First-principles data

Compound; Space group; Theory; Remark; Result
orthorhombic Pt2CuGa intermetallic; No. 65; optPBE-vdW; -; conventional cell volume (Z = 2) 116.9 Å³
PbMoF6; R-3; vdW-DF; doubtful: it relaxed to a cell whose proportions differ from the given one's by over 8%; "cell volume (hexagonal axes) 407.5 Å³; number of atoms in the cell 24; volume per atom 16.98 Å³"